Q: What does r2SCAN give for Li2HPS4 (P1) (uniaxial strain ε = -2% along [100])?
A: The energy relative to the unstrained cell is 0.651 meV/atom and the uniaxial stress, positive in tension is -0.474 GPa.

Q: What does r2SCAN give for zinc blende GaSb (sheared by +1.2% between the [001] and [110] axes)?
A: The energy relative to the unstrained cell is 0.564 meV/atom and the shear stress is 0.524 GPa.